LaYB4C4 (P4/mbm) by r2SCAN meta-GGA -> magnetic moment 0.00 μB per formula unit